We ran r²SCAN on PtRh2(210) surface in Pnma and found that its work function φ is 5.34 eV. We ran r²SCAN on the (110) surface of stannite Cu2CdSnS4 in I-42m (ending in CdSnS2 over Cu2S2) and found that its work function φ is 5.20 eV. We ran r²SCAN on CoSc2(211) surface in I4/mcm and found that its work function φ is 2.96 eV. When Bi2SnZn(101) surface in I-42d (Bi-terminated, with Zn beneath) is calculated with r2SCAN+rVV10, the work function φ is 4.30 eV. We ran r2SCAN+rVV10 on Ag3SiSe4(001) surface in I-42m (terminated by a half-occupied layer of Ag, with 2 Se beneath) and found that its work function φ is 5.68 eV. When AgLa3(001) surface in P4/mmm (La-terminated, with Ag beneath) is calculated with r²SCAN, the work function φ is 3.06 eV. When AuMoTi2(110) surface in Fm-3m (thickness t = 11.1 Å) is calculated with PBEsol, the work function φ is 4.53 eV. When Ge2SbS3(100) surface in P21/m (S-terminated, with Ge beneath) is calculated with r2SCAN+rVV10, the work function φ is 4.85 eV.